Simulation summary

According to HSE06 hybrid DFT, interstitial N in a-O-La-Si (18.2 at.% La and 18.2 at.% Si, balance O) (mean over sites) (remark: this method missed its lab check; a learned potential made the glass) has an E$_{t}$ − E$_{V}$, vertical transition +1 → 0 of 4.58 eV, a vertical trap depth below the conduction band edge for q = +1 → 0 of 1.24 eV, an E$_{t}$ − E$_{V}$, vertical transition 0 → +1 of 0.41 eV, a vertical trap depth below the conduction band edge for q = 0 → +1 of 5.43 eV, an E$_{t}$ − E$_{V}$, vertical transition 0 → -1 of 4.87 eV and a vertical trap depth below the conduction band edge for q = 0 → -1 of 0.97 eV.
At the HSE06 hybrid DFT level, AsPrS in Pnma, orthorhombic shows an intrinsic a-axis thermopower at 300 K of 38 μV/K, an intrinsic a-axis thermopower at 600 K of -7 μV/K, an intrinsic a-axis thermopower at 900 K of -70 μV/K, a thermoelectric power of the undoped crystal parallel to the b axis at 600 K of -59 μV/K and a thermoelectric power of the undoped crystal parallel to the b axis at 900 K of -62 μV/K.
At the r2SCAN meta-GGA level, C$_{7}$Hf$_{8}$N$_{4}$Ta$_{4}$ in P3m1, trigonal shows a bulk modulus of 269 GPa.
According to r2SCAN meta-GGA, CrS$_{6}$U$_{2}$ in P2$_{1}$/c, monoclinic has a formation energy per atom of -1.5 eV atom⁻¹.
According to r2SCAN meta-GGA, Au$_{2}$Sb in Cmcm, orthorhombic has an optical dielectric constant (real part, 633 nm) of -22 and an ε″(633 nm) of 21.
According to r2SCAN meta-GGA, Nb3S4 in P63/m has a shear modulus of 53 GPa and a Young's modulus (Y) of 134 GPa.
According to r2SCAN meta-GGA, Co$_{4}$MnTa in F$\bar{4}$3m, cubic has an optical dielectric constant (real part, 633 nm) of -2.7 and an ε″(633 nm) of 29.
According to WC, AgO$_{4}$S in P$\bar{1}$, triclinic has an average volume per atom of 14 Å^3/atom.